a-As19Ge11Se70 by r2SCAN+rVV10 (remark: a learned potential made the glass) => dielectric constant (electronic part) 7.04, static dielectric constant κ 9.24
a-Si46Se54 by r2SCAN+rVV10 (remark: a learned potential made the glass) => dielectric constant (electronic part) 6.14, static dielectric constant κ 7.96
a-Sn8Se92 by r2SCAN+rVV10 (remark: a learned potential made the glass) => dielectric constant (electronic part) 7.65, static dielectric constant κ 10.1
amorphous 58SiO2–26BaO–16ZrO2 (mol%) by r2SCAN+rVV10 (remark: a learned potential made the glass) => dielectric constant (electronic part) 2.82, static dielectric constant κ 9.46
amorphous 26.9Y2O3–46.2SiO2–15.4B2O3–11.5Al2O3 (mol%) by r2SCAN+rVV10 (remark: a learned potential made the glass) => dielectric constant (electronic part) 2.92, static dielectric constant κ 9.48
a-H38Si34N28 (ρ = 1.779 g/cm³) by r2SCAN+rVV10 (remark: a learned potential made the glass) => dielectric constant (electronic part) 3.35, static dielectric constant κ 5.26
amorphous Hf45Si28Mg18Ti9 oxide by r2SCAN+rVV10 (remark: a learned potential made the glass) => dielectric constant (electronic part) 3.55, static dielectric constant κ 13.4
a-Si0.35Hf0.34La0.31O1.144N0.467 by r2SCAN+rVV10 (remark: a learned potential made the glass) => dielectric constant (electronic part) 4.28, static dielectric constant κ 19.4
amorphous 63.4TiO2–24.2Nb2O5–12.4SiO2 (mol%) by r2SCAN+rVV10 (remark: a learned potential made the glass) => dielectric constant (electronic part) 4.70, static dielectric constant κ 23.6
amorphous Ge36As20Se25Te19 by r2SCAN+rVV10 (remark: a learned potential made the glass) => dielectric constant (electronic part) 12.7, static dielectric constant κ 18.9
a-Ge28Se72 by r2SCAN+rVV10 (remark: a learned potential made the glass) => dielectric constant (electronic part) 6.31, static dielectric constant κ 8.89
amorphous Hf94Ti6 oxide by r2SCAN+rVV10 (remark: a learned potential made the glass) => dielectric constant (electronic part) 4.40, static dielectric constant κ 20.2
amorphous In57Zn29Al14 oxide by r2SCAN+rVV10 (remark: a learned potential made the glass) => dielectric constant (electronic part) 4.23, static dielectric constant κ 16.0
amorphous 96.4ZrO2–3.6La2O3 (mol%) by r2SCAN+rVV10 (remark: a learned potential made the glass) => dielectric constant (electronic part) 4.70, static dielectric constant κ 23.7
a-Si0.95Zr0.05O0.068N1.288 by r2SCAN+rVV10 (remark: a learned potential made the glass) => dielectric constant (electronic part) 4.28, static dielectric constant κ 9.26
amorphous 70.1HfO2–16.2Ta2O5–13.6La2O3 (mol%) by r2SCAN+rVV10 (remark: a learned potential made the glass) => dielectric constant (electronic part) 4.34, static dielectric constant κ 21.0